DFT results

With HSE06+SOC, we obtain for holes in Sb2Se3 in P21/m a highest power factor over relaxation time (with a coefficient of at least 100 microvolt per K, 300 K) of 4.4 ×10¹⁰ W/(m K² s) and a highest power factor over relaxation time (with a coefficient of at least 100 microvolt per K, 600 K) of 9.4 ×10¹⁰ W/(m K² s).
Calculations on holes in RbBa4Sb3O in I4/mcm with r²SCAN+SOC (remark: The undoped crystal's own electrons and holes change the coefficient by 10 μV/K or more up to 10¹⁸ per cm³ at 900 K, and the second set's often at heavier doping and lower temperature too. Those values hang on the gap, and on giving electrons and holes the same relaxation time. r2SCAN usually makes a gap too narrow. HSE06 gives these bands a gap of 1.51 eV) yield a highest power factor over relaxation time (300 K) of 8.7 ×10¹⁰ W/(m K² s), a highest power factor over relaxation time (600 K) of 16 ×10¹⁰ W/(m K² s) and a highest power factor over relaxation time (900 K) of 17 ×10¹⁰ W/(m K² s).
With r²SCAN+SOC, we obtain for p-type conduction in filled skutterudite ThOs4As12 (remark: The undoped crystal's own electrons and holes change the coefficient by 10 μV/K or more up to 10¹⁸ per cm³ at 600 K and up to 10¹⁹ at 900 K, and the second set's often at heavier doping and lower temperature too. Those values hang on the gap, and on giving electrons and holes the same relaxation time. r2SCAN usually makes a gap too narrow. HSE06 gives these bands a gap of 0.65 eV) a highest power factor over relaxation time (with a coefficient of at least 100 microvolt per K, 300 K) of 2.8 ×10¹⁰ W/(m K² s).
Calculations on p-type conduction in Ca2BiSbO6 in R3, #146 with HSE06+SOC yield a highest power factor over relaxation time (300 K) of 23 ×10¹⁰ W/(m K² s), a highest power factor over relaxation time (600 K) of 36 ×10¹⁰ W/(m K² s) and a highest power factor over relaxation time (900 K) of 40 ×10¹⁰ W/(m K² s).
With HSE06+SOC, we obtain for CB electrons in YCuOSe in P4/nmm, #129 a highest power factor over relaxation time (300 K) of 2.2 ×10¹⁰ W/(m K² s), a highest power factor over relaxation time (600 K) of 14 ×10¹⁰ W/(m K² s) and a highest power factor over relaxation time (900 K) of 39 ×10¹⁰ W/(m K² s).
Calculations on p-type conduction in La4As2O4S5 in P1, #1 with r²SCAN+SOC yield a highest power factor over relaxation time (300 K) of 7.1 ×10¹⁰ W/(m K² s), a highest power factor over relaxation time (600 K) of 11 ×10¹⁰ W/(m K² s) and a highest power factor over relaxation time (900 K) of 12 ×10¹⁰ W/(m K² s).
Calculations on CB electrons in Ba5Bi2OSe in P4/mmm, #123 with HSE06+SOC yield a highest power factor over relaxation time (300 K) of 7.0 ×10¹⁰ W/(m K² s), a highest power factor over relaxation time (600 K) of 21 ×10¹⁰ W/(m K² s) and a highest power factor over relaxation time (900 K) of 37 ×10¹⁰ W/(m K² s).
With HSE06+SOC, we obtain for holes in Ca2As in I4/mmm a highest power factor over relaxation time (300 K) of 14 ×10¹⁰ W/(m K² s), a highest power factor over relaxation time (600 K) of 21 ×10¹⁰ W/(m K² s) and a highest power factor over relaxation time (900 K) of 24 ×10¹⁰ W/(m K² s).